Simulation summary

VLaOTe₂ (C2/m) was studied in r2SCAN, where its average QTAIM charge of La equals 1.95 e, its average QTAIM charge of V equals 1.28 e, its average QTAIM charge of O equals -1.36 e and its average QTAIM charge of Te equals -0.94 e.

A (110) slab of vacancy-ordered double perovskite cesium tellurium chloride (terminated by a half-occupied layer of Cl, with Cs₂TeCl₂ beneath) was studied in r2SCAN+rVV10, where its occupied surface-state energy relative to the VBM equals 0.10 eV and its isotropic surface stress f (tensile positive) equals 0.0 N/m.

Within r2SCAN, lithium hydrogen selenite (P2₁2₁2₁) is found to have a gravimetric heat capacity at constant volume (298 K) of 0.715 kJ/(kg K).

Ag₂CaTeSe₄ (Imma) was studied in HSE06, where its calculated electronic band gap equals 0.00 eV.

CuPtScMg (F4̄3m) was studied in r2SCAN, where its formation energy equals -0.73 eV per atom.

Within HSE06, SnRb₃Br₆ (R3̄) is found to have a calculated minimum direct band gap of 1.27 eV, a calculated band gap including spin-orbit coupling of 1.05 eV and a calculated spin-orbit-corrected direct band-gap energy of 1.26 eV.

Al₄Ga₂Sr₃ (C2/m) was studied in r2SCAN, where its DOS(E_F) equals 0.34 per eV per atom.

AuGdOSe (Cmme) was studied in r2SCAN, where its hole eff. mass (b direction) equals 0.16 m_e, its a-axis hole effective mass equals 0.84 m_e and its effective hole mass along the crystallographic c axis equals 7.3 m_e.

AlZnNi₂ (Fm3̄m) was studied in r2SCAN, where its ρ equals 7.47 g/cm³, its formation energy ΔE_cp relative to the most competing phases equals 7 meV/atom, its cohesive energy of the solid equals 4.05 eV per atom and its DOS at the Fermi level equals 0.50 per eV per atom.

Within r2SCAN+rVV10, Ta₃Se₇ (Pmmn) is found to have a net magnetization of 0.00 μ_B/atom.

Within PBEsol, Fe₆BSi₂ (P6̄2m) ((0001) biaxial strain, ε = +3%) is found to have a volume of 10.6 A^3/atom.

Within r2SCAN+rVV10 with HSE06 band edges, As_Se in SbSe₂ (C2/m) (most favourable growth environment for this defect, position 4i, (x, y, z) = (0.39, 0, 0.93)) is found to have a defect formation energy with E_F halfway between the VBM and CBM of 0.84 eV.

Sn₂K₃Br₇ (I4/mmm) was studied in r2SCAN+rVV10, where its electron eff. mass (ab plane) equals 0.17 m_e and its electron effective mass along [001] equals 13 m_e.

Within r2SCAN, Sn₂RuCa₂ (C2/m) is found to have a Drude plasma frequency of 2.35 eV, a Fermi-surface rms average of v_F of 2.84 ×10⁵ m/s, a resistivity–mean free path product (ρλ) of 27.5 ×10⁻¹⁶ Ω m², a smallest principal plasma frequency of 1.75 eV, a maximum plasma frequency of 2.93 eV and a product of bulk resistivity and mean free path (ρ_0λ) along the optimal axis of 19.5 ×10⁻¹⁶ Ω m².

Within HSE06 + spin-orbit coupling, the ZnₓCd₁₋ₓSe (x = 0.25)–Cd₀.₆₂₅Mg₀.₃₇₅S₀.₆₈₇₅Se₀.₁₂₅Te₀.₁₈₇₅ heterointerface (substrate: InP(001)) is found to have a conduction band discontinuity ΔE_c (positive if higher in Cd₀.₆₂₅Mg₀.₃₇₅S₀.₆₈₇₅Se₀.₁₂₅Te₀.₁₈₇₅) of 0.367 eV, a valence band discontinuity ΔE_v (positive if higher in Zn₀.₂₅Cd₀.₇₅Se) of 0.0880 eV, a calculated band gap of Zn₀.₂₅Cd₀.₇₅Se of 1.51 eV and a calculated band gap of Cd₀.₆₂₅Mg₀.₃₇₅S₀.₆₈₇₅Se₀.₁₂₅Te₀.₁₈₇₅ of 1.96 eV.

Within r2SCAN, Mn₃B₄ (Immm) is found to have a 1D u_rms(Mn) at 298 K of 0.053 Å and a 1D u_rms(B) at 298 K of 0.062 Å.

Within r2SCAN+rVV10, Cd₄MgTe₅ (I4̄m2) is found to have an electron effective mass of 0.13 m_e.

Within PBEsol, AuLa₃ (P4/mmm) is found to have a calculated electronic band gap of 0.00 eV.

Ru₃ZrSc₂ (P4/mmm) was studied in r2SCAN, where its Zr NQCC (absolute value) equals 2.14 MHz and its highest zero-field quadrupole resonance frequency of the Zr nuclei equals 0.641 MHz.

Within r2SCAN+U, Pu₂CaK₃O₆ (C2/m) is found to have a V_zz(Ca) of 2.95 ×10²¹ V/m², a quadrupole asymmetry parameter for calcium of 0.20, a Ca NQCC (absolute value) of 2.91 MHz and a highest zero-field quadrupole resonance frequency of the Ca nuclei of 0.621 MHz.

Within DD-RSH-CAM, thortveitite-type scandium pyrogermanate (C2/m) ((100) biaxial strain, ε = +1.5%) is found to have a calculated electronic band gap of 7.96 eV.

Within r2SCAN+rVV10, recoil-free γ-ray resonance absorption by antimony-121 in MgKSb (P4/nmm) is found to have a Sb Mössbauer isomer shift with respect to InSb of 1.25 mm/s, a quadrupole coupling eQV_zz at the Sb site of -0.60 mm/s, a V_zz(Sb) of 1.37 ×10²¹ V/m² and a quadrupole asymmetry parameter for antimony of 0.00.

Within r2SCAN, BiPd₂Mg (Fm3̄m) is found to have a C11 of 121 GPa, a C12 of 95.6 GPa and a C44 of 34.0 GPa.

Within r2SCAN+rVV10, Bi₂GaBa (C2/c) is found to have a reflectivity for light of wavelength 450 nm of 55 %, a reflectivity for light of wavelength 550 nm of 55 %, a reflectivity for light of wavelength 633 nm of 51 % and a reflectivity for light of wavelength 650 nm of 51 %.